Calculated properties

DFT-HSE06 predicts that KAuO₂ (potassium aurate(III)) (C2/m) has an onset energy of strong light absorption (abs. coeff. 10/μm) of 4.438 eV, an optical reflectance for 589 nm light of 10.95 %, a n at 589 nm of 1.989, an optical extinction coefficient at a wavelength of 589 nm of 0.000 and an optical extinction coefficient at a wavelength of 193 nm of 0.753. DFT-r2SCAN gives CuYbRaS₃ (Cmcm) an E above hull of 0.0 meV atom⁻¹, a cohesive energy of 4.52 eV atom⁻¹, a crystal density of 6.53 g/cm^3 and a formation enthalpy with spin-orbit coupling of -1.822 eV atom⁻¹. DFT-r2SCAN gives the AlInY(0001) surface (P6₃/mmc) a specific surface energy of 1.16 J/m^2. HSE06 + SOC predicts that holes in perovskite BaZrS3 (Pnma) has a maximum PF/τ at 300 K of 18 ×10¹⁰ W/(m K² s), a maximum PF/τ at 600 K of 38 ×10¹⁰ W/(m K² s) and a maximum PF/τ at 900 K of 51 ×10¹⁰ W/(m K² s). r2SCAN+rVV10 predicts that PdCu₂Rb₂Br₆ (C2/m) has a principal EFG component Vzz at the Rb site of 2.11 ×10²¹ V/m², an EFG asymmetry parameter η at the Rb site of 0.84, a magnitude of e²qQ/h at the Rb site of 6.81 MHz, a highest ν_NQR(Rb) of 3.79 MHz, a principal EFG component Vzz at the Cu site of 9.10 ×10²¹ V/m² and an EFG asymmetry parameter η at the Cu site of 0.20. LC-ωPBE gives InAl3SbAs3 (P1) a calculated direct gap Eg,dir of 5.729 eV. PBEsol+SOC gives Sb on the Se site (next to 4 Cd) in ordered Mg₀.₂Cd₀.₈Se (I4̄) (1 out of 15) (remark: doubtful: the moment doesn't fit the electron count, so bands are partly filled on this k-mesh) a total spin moment ms of the cell of 0.638 μB, a maximum site-projected spin moment of 0.125 μB and a largest orbital moment magnitude on any atom of 0.014 μB. CHGNet 0.3.0 (machine-learned potential) predicts that Sc2Co3Ga (R-3m) (at 10 GPa) has a minimum optical phonon frequency ω_min at the Γ point (imaginary modes negative) of 42.40 cm-1. DFT-HSE06 predicts that BaLa2FeS5 (I4/mcm) (no spin) has a calculated band-gap energy of 1.33 eV. DFT-r2SCAN gives Cr3Ga (Fm-3m) an unscreened free-electron (Drude) plasma energy of 1.69 eV, an energy of the lowest plasmon mode of 15.35 eV, a solar absorptance of an opaque sample of 49 %, a visible light transmittance of a 10 nm film of 26 % and a ⟨ε2^inter⟩ (800–2500 nm) of 31. DFT-HSE06 gives InGeSb (R3m) a K0 of 29 GPa. r2SCAN+rVV10 gives La6As3TeS2 (C2/m) an interband imaginary permittivity ε″ at 3 eV of 5.1 and an interband imaginary permittivity ε″ at 5 eV of 7.4. DFT-r2SCAN predicts that Ir₂Ni₁₅Y₂ (R3̄m) has an average Bader volume of Y of 13.9 Å3, an average Bader volume of Ni of 12.0 Å3 and an average Bader volume of Ir of 16.9 Å3. r2SCAN + SOC gives GaSrAs (Pnma) (remark: The undoped crystal's own electrons and holes change the coefficient by 10 μV/K or more up to 10²⁰ per cm³ at 300 K, up to 10²⁰ at 600 K and up to 10²⁰ at 900 K, and the second set's often at heavier doping and lower temperature too. Those values hang on the overlap, and on giving electrons and holes the same relaxation time. r2SCAN can close a real gap. HSE06 gives these bands no gap) an intrinsic S at 300 K of 37 μV K⁻¹, an intrinsic S at 600 K of 21 μV K⁻¹ and an intrinsic S at 900 K of 7 μV K⁻¹. r2SCAN+U predicts that BaAg2NiF6 (P21/c) has an E above hull of 77 meV atom⁻¹ and a crystal density of 5.72 g/cm^3. DFT-r2SCAN gives LaTa₇O₁₉ (lanthanum heptatantalate) (P6̄c2) (at a temperature of 300 K) a phononic part of the thermal conductivity of 1.8 W/m-K, a κ_lat without phonon-isotope scattering of 1.8 W/m-K, a phonon thermal conductivity for a grain size of 100 nm of 1.5 W/m-K, a lattice thermal diffusivity of 0.73 mm²/s, a CV per unit volume of 2.48 MJ/(m³ K) and a heat-capacity-weighted anharmonic linewidth-to-frequency ratio in percent of 6.9. r2SCAN + SOC predicts that free holes in ZnCdGe₂P₄ (I4̄) has an absolute Seebeck coefficient S(T = 300 K) at doping level N = 1e+18 cm⁻³ of 504 μV K⁻¹, an absolute Seebeck coefficient S(T = 300 K) at doping level N = 1e+19 cm⁻³ of 315 μV K⁻¹, an absolute Seebeck coefficient S(T = 300 K) at doping level N = 1e+20 cm⁻³ of 156 μV K⁻¹ and an absolute Seebeck coefficient S(T = 300 K) at doping level N = 1e+21 cm⁻³ of 49 μV K⁻¹. DFT-r2SCAN gives Ga₂RhRu (Fm3̄m) a Ru 4d orbital occupancy per atom of 7.5, a Ru 4d-band center vs. EF (occupied states) of -2.13 eV, a Rh 4d orbital occupancy per atom of 8.4, a Rh 4d-band center vs. EF (occupied states) of -2.74 eV, a Ga 4s orbital occupancy per atom of 0.9 and a Ga 4s-band center vs. EF (occupied states) of -7.72 eV. DFT-r2SCAN gives Sc₅S₇ (C2/m) a ρph(300 K) along the most conductive axis of 37.20 uOhm cm. DFT-HSE06 predicts that Sc₂Cu₂Ba₃O₅S₂ (I4/mmm) has a high-frequency dielectric constant ε∞ of 4.94, an optical index n of 2.22, a birefringence δ of 0.082, a reflectivity below the band gap of 0.144 and an electronic contribution to the polarizability of 31.6 Å³ per formula unit. DFT-r2SCAN predicts that LiBaGdO3 (Cmcm) has a Ba 5p orbital occupancy per atom of 5.9, a Ba 5p-band center vs. VBM (occupied states) of -11.02 eV, a Gd 5d orbital occupancy per atom of 1.3, a Gd 5d-band center vs. VBM (occupied states) of -1.95 eV, a Gd 4f orbital occupancy per atom of 7.1 and a Gd 4f-band center vs. VBM (occupied states) of -1.96 eV. DFT-HSE06 gives F on O's site next to a vacancy of O in cubic Sc2O3 (Ia-3) a binding energy Eb for F(O) (q = +1) + V(O) (q = +2) -> (F(O)–V(O)) (q = +3) (energy cost of separating the pair) of -0.43 eV, a binding energy Eb for F(O) (q = +1) + V(O) (q = +1) -> (F(O)–V(O)) (q = +2) (energy cost of separating the pair) of -0.22 eV, a binding energy Eb for F(O) (q = +1) + V(O) (q = 0) -> (F(O)–V(O)) (q = +1) (energy cost of separating the pair) of 0.02 eV, a binding energy Eb for F(O) (q = 0) + V(O) (q = 0) -> (F(O)–V(O)) (q = 0) (energy cost of separating the pair) of 0.23 eV, a binding energy Eb for F(O) (q = -1) + V(O) (q = 0) -> (F(O)–V(O)) (q = -1) (energy cost of separating the pair) of 0.18 eV and a binding energy Eb for F(O) (q = -1) + V(O) (q = -1) + e⁻ -> (F(O)–V(O)) (q = -3) (energy cost of separating the pair) of 0.00 eV. r2SCAN with HSE06 band edges gives Sb on the Te site in TeO₂ (tellurium(IV) oxide) (Fdd2) (in the growth environment that most promotes this defect) a defect formation enthalpy with the Fermi energy at midgap of 0.57 eV. r2SCAN+rVV10 gives the cuprite Cu₂O (110)/tetragonal BaZrN₂ (001) interface a work of separation of 2.18 J/m^2, a shortest distance across the interface of 1.79 angstrom and an interfacial dipole of 2.14 eV.